Computed values

cubic TaPtAl (F-43m, cubic) was studied in DFT-r2SCAN, where its one-dimensional r.m.s. amplitude of vibration of tantalum atoms at 298 K equals 0.054 Å, its one-dimensional r.m.s. amplitude of vibration of platinum atoms at 298 K equals 0.056 Å and its one-dimensional r.m.s. amplitude of vibration of aluminum atoms at 298 K equals 0.069 Å.